First-principles data

| Formula | Symmetry | Functional | Result |
|---|---|---|---|
| tetragonal Zn2SSe | P-4m2, no. 115 | PBEsol | unit cell volume (4 atoms) 83.14 Å³ |
| orthorhombic In2FeMnO6 | Ibca, no. 73 | r2SCAN+U | conventional cell volume (Z = 8) 950.4 Å³ |
| monoclinic BaGeS2 | Pm, no. 6 | HSE06 | conventional cell volume (4 atoms) 105.2 Å³ |
| tetragonal ZnMoBa2N | P4/mmm, no. 123 | BEEF-vdW | cell volume V 137.7 Å³; number of formula units Z 1 |
| LuPtSn2 | P4/mmm | PBEsol | volume of the unit cell 82.07 Å³; number of formula units Z 1 |
| α-Bi2SeO5 | - | r2SCAN+rVV10 | cell volume 1007 Å³; number of formula units Z 8 |
| monoclinic V2FeS6 | C2/m, no. 12 | rev-vdW-DF2 | cell volume (18 atoms) 301.8 Å³ |
| triclinic InAl3Se10 | P1, no. 1 | rev-vdW-DF2 | unit cell volume 359.5 Å³; number of formula units Z 1 |
| MnSi2 | P6422 | r2SCAN | unit cell volume (9 atoms) 103.2 Å³ |
| hexagonal NbNaSe2 | P63/mmc, no. 194 | r2SCAN+rVV10 | conventional cell volume 161.1 Å³; number of formula units Z 2 |
| rhombohedral CrMg2Lu3S8 | R-3m, no. 166 | r2SCAN | cell volume (hexagonal axes, Z = 3) 936.2 Å³; volume per atom 22.29 Å³ |
| tetragonal CdPt15Si8 | I-4m2, no. 119 | r2SCAN | unit cell volume (48 atoms) 754.6 Å³; volume per atom 15.72 Å³ |
| orthorhombic Hg | Immm, no. 71 | r2SCAN | unit cell volume (6 atoms) 159.3 Å³ |
| orthorhombic PtZrSi | Pnma, no. 62 | r2SCAN | unit-cell volume (12 atoms) 196.2 Å³ |
| rhombohedral IrB4 | R-3m, no. 166 | TM | cell volume (hexagonal axes, Z = 3) 123.1 Å³ |
| monoclinic Sn5AlLuCa2Sr3O18 | P21/m, no. 11 | HSE06 | cell volume (60 atoms) 733.8 Å³; volume per atom 12.23 Å³ |